compound	space group	functional	result
indium gallium nitride (In₂GaN₃)	P3̄m1	DFT-LDA	unit cell volume (6 atoms) 67.03 Å³
Ge₃Si	P6̄m2	Tersoff (force field)	unit cell volume 175.5 Å³; number of formula units Z 2